YFeGe2 (R-3m) by DFT-LDA (remark: not the ground state) → total moment μ_tot 0.00 μB per formula unit